* Ga1 O4 Sb1 [P2/c]: HSE06 theoretical electronic band gap 3.27 eV
* Al2 Cu1 Ga1 La1 [Fmm2]: SG4 theoretical electronic band gap 0.00 eV